Computed values

- Rb3InV2O8 (space group P-3m1): r2SCAN meta-GGA conventional cell volume (Z = 1) 233.2 Å³
- chalcopyrite CdSiAs₂ (space group I-42d, no. 122): r2SCAN meta-GGA unit cell volume (16 atoms) 383.3 Å³, volume per atom 23.95 Å³
- TiPd₄Zn₂Sn (space group P4/mmm, no. 123): r2SCAN meta-GGA cell volume V (8 atoms) 122.7 Å³
- AgInS2 (space group Pna21): r2SCAN meta-GGA unit cell volume 394.4 Å³, number of formula units Z 4
- Fe₂P₂O₇ (space group P2₁/c, no. 14): r2SCAN+U unit cell volume (22 atoms) 244.0 Å³
- HfTi3Si4 (space group Pm): PW91 conventional cell volume (8 atoms) 125.2 Å³, volume per atom 15.65 Å³
- Cu₂SnCl₆ (space group R3, no. 146): r2SCAN+D3(BJ) cell volume V (hexagonal axes) 617.3 Å³, number of atoms in the cell 27
- Mg₂Sb₂O₇ (space group C2/m, no. 12): GGA-PBEsol cell volume V (Z = 2) 302.7 Å³
- CdIn₂SeTe₃ (space group P1, no. 1): GGA-PBEsol unit cell volume 230.8 Å³, number of formula units Z 1, volume per atom 32.97 Å³
- WMoIrO₉ (space group P4mm, no. 99): GGA-PBEsol conventional cell volume 160.9 Å³, number of formula units Z 1
- WGe2 (space group I4/mmm): MS2 unit cell volume (Z = 2) 89.09 Å³
- Ti₄GaSiC₂ (space group P-6m2, no. 187): r2SCAN meta-GGA volume of the unit cell (8 atoms) 105.8 Å³, volume per atom 13.23 Å³
- ordered Zr₀.₅Ti₀.₅B₂ (space group P6/mmm, no. 191): r2SCAN meta-GGA cell volume V 56.35 Å³, number of atoms in the cell 6
- NOCl (space group P21/c): rVV10 cell volume 230.5 Å³, number of formula units Z 4
- TiW₅AlCu (space group Pmm2, no. 25): HSE12s cell volume (Z = 1) 120.3 Å³
- La₅O₄(SeO₃)₂Cl₃ (space group C2/m, no. 12): r2SCAN meta-GGA conventional cell volume 741.2 Å³, number of formula units Z 2
- ε-Ti₂N (space group P4₂/mnm, no. 136): SG4 volume of the conventional unit cell 72.29 Å³, number of atoms in the cell 6, volume per atom 12.05 Å³
- Sc₁₂NbC₇ (space group R-3, no. 148): r2SCAN meta-GGA volume of the unit cell (hexagonal axes, 60 atoms) 992.4 Å³
- W₄Ni₄BeB₃ (space group Pm, no. 6): r2SCAN meta-GGA conventional cell volume (12 atoms) 124.7 Å³
- AgF₂H (space group R-3m, no. 166): GGA-PBEsol unit cell volume (hexagonal axes) 165.8 Å³, number of atoms in the cell 12
- MgTa₂C (space group P6₃/mmc, no. 194): GGA-PBEsol volume of the unit cell (Z = 2) 123.4 Å³
- Ag₂Cd₃Al (space group P6₃/mmc, no. 194): r2SCAN+rVV10 volume of the unit cell 221.0 Å³, number of atoms in the cell 12, volume per atom 18.42 Å³
- ZnO2 (space group Pa-3): r2SCAN meta-GGA unit cell volume (12 atoms) 115.7 Å³
- LiNaAlGaS₄ (space group I-4, no. 82): PET-OMat-S (machine-learned potential) volume of the unit cell 353.1 Å³, number of formula units Z 2
- In₃GaSe₄Te₄ (space group P1, no. 1): GGA-PBEsol cell volume V 346.6 Å³, number of atoms in the cell 12
- Sc2Hf3N4 (space group P-3m1): WC cell volume V 113.1 Å³, number of formula units Z 1, volume per atom 12.57 Å³
- 1T-HfTe2 (space group P-3m1): revPBE+D3 cell volume (Z = 1) 83.31 Å³, volume per atom 27.77 Å³
- TiPtPdZn (space group I-4m2): BLYP volume of the unit cell 126.4 Å³, number of atoms in the cell 8
- Fe₄O₅ (space group I4/m, no. 87): PET-OMat-S (machine-learned potential) unit-cell volume 213.1 Å³, number of atoms in the cell 18, volume per atom 11.84 Å³
- SrRu₂P₂ (space group I4/mmm, no. 139): r2SCAN meta-GGA unit-cell volume (Z = 2) 184.5 Å³
- layered perovskite Sr₂VO₄: r2SCAN meta-GGA volume of the unit cell (14 atoms) 183.8 Å³
- TeO₃ (space group Pnma, no. 62): HSE06 hybrid DFT cell volume V 188.2 Å³, number of formula units Z 4